DFT (LDA) gives HfZr2TiN4 in Pmmm, no. 47 (remark: doubtful: it includes the strain energy of another functional's geometry) a formation energy per atom of -2.1 eV per atom.

DFT (r2SCAN) gives Y2RuAl3 in R-3m, no. 166 a formation energy per atom of -0.6 eV per atom.